MgHfPtZn [F-43m]; DFT-r2SCAN; shear modulus: 47.3 GPa; Young's modulus: 127 GPa; Poisson ratio: 0.34; density: 11.4 g/cm³; hydrostatic bulk modulus: 134 GPa; universal anisotropy index: 1.8
La1 Ni2 O7 Y1 [Imma]; r²SCAN+U; shear modulus: 98 GPa; Young's modulus: 251 GPa
ordered AlSb0.5As0.5 [R3m]; r²SCAN+rVV10; shear modulus: 37 GPa; Young's modulus: 94 GPa
Ag2 Ca1 In5 [Immm]; DFT-r2SCAN; shear modulus: 18.7 GPa; Young's modulus: 50.2 GPa; Poisson ratio: 0.34; density: 7.05 g/cm³; hydrostatic bulk modulus: 52.6 GPa; universal anisotropy index: 0.29